First-principles data

## In2TeSe [R3m, No. 160]
DFT-LDA results
remark: without LO-TO splitting
highest zone-center phonon frequency: 215 cm⁻¹

## TiCu2Ga [Fm-3m]
PET-OMAD-S (machine-learned potential) results
remark: without LO-TO splitting
highest zone-center phonon frequency: 243 cm⁻¹